DFT results

YMg2Ni intermetallic (Cmcm) by DFT-r2SCAN => share of sunlight that a flat surface absorbs 35 %, plasmonic quality −ε1/ε2 at 633 nm 0.25, reflectance at 633 nm 61 %, transmittance of daylight through a film 10 nm thick 21 %, contrast of the reflectance between polarisations at 633 nm 3 points, mean ε2 of the transitions between bands from 800 to 2500 nm 40.2